Computed values

YLa$_3$Tl$_4$S$_8$ [R$\bar{3}$m]
functional: r²SCAN+rVV10
average Bader volume of Tl: 31.0 Å³
average Bader volume of La: 21.1 Å³
average Bader volume of Y: 15.0 Å³
average Bader volume of S: 30.9 Å³

AuP$_2$ [C2/c]
functional: DFT (r2SCAN)
average Bader volume of Au: 21.3 Å³
average Bader volume of P: 17.3 Å³

ordered BaTe$_{0.5}$Se$_{2.5}$ [Cm]
functional: r²SCAN+rVV10
average Bader volume of Ba: 27.6 Å³
average Bader volume of Te: 33.4 Å³
average Bader volume of Se: 31.6 Å³

Mg$_2$Li$_2$RbF$_7$ [I4/mmm]
functional: DFT (r2SCAN)
average Bader volume of Rb: 20.8 Å³
average Bader volume of Li: 2.9 Å³
average Bader volume of Mg: 4.5 Å³
average Bader volume of F: 14.0 Å³

TaBi$_2$LaO$_7$ [Imma]
functional: DFT (r2SCAN)
average Bader volume of La: 18.7 Å³
average Bader volume of Bi: 18.2 Å³
average Bader volume of Ta: 9.0 Å³
average Bader volume of O: 14.4 Å³

ZnRu$_4$Si$_3$ [P4/mmm]
functional: DFT (r2SCAN)
average Bader volume of Ru: 15.3 Å³
average Bader volume of Zn: 9.5 Å³
average Bader volume of Si: 9.8 Å³

Al$_4$Rh$_5$Mn [P4/mmm]
functional: DFT (r2SCAN)
average Bader volume of Mn: 10.5 Å³
average Bader volume of Rh: 20.6 Å³
average Bader volume of Al: 5.1 Å³

MnNi5Zn4 [P4/mmm]
functional: DFT (r2SCAN)
average Bader volume of Mn: 10.8 Å³
average Bader volume of Ni: 12.3 Å³
average Bader volume of Zn: 11.2 Å³

Mg$_2$Te$_3$O$_8$ [C2/c]
functional: DFT (r2SCAN)
average Bader volume of Mg: 4.8 Å³
average Bader volume of Te: 19.8 Å³
average Bader volume of O: 15.1 Å³

Cm$_2$SiO$_4$(CO$_3$) [P$\bar{1}$]
functional: DFT (r2SCAN)
mean atomic basin volume of curium from Bader analysis: 16.6 Å³
average Bader volume of Si: 2.8 Å³
average Bader volume of C: 2.7 Å³
average Bader volume of O: 13.5 Å³

FeVP [P2$_1$/m]
functional: DFT (r2SCAN)
average Bader volume of V: 9.4 Å³
average Bader volume of Fe: 10.3 Å³
average Bader volume of P: 14.7 Å³

HfPbSi$_2$O$_7$ [C2]
functional: DFT (r2SCAN)
average Bader volume of Pb: 20.6 Å³
average Bader volume of Hf: 10.3 Å³
average Bader volume of Si: 2.8 Å³
average Bader volume of O: 15.1 Å³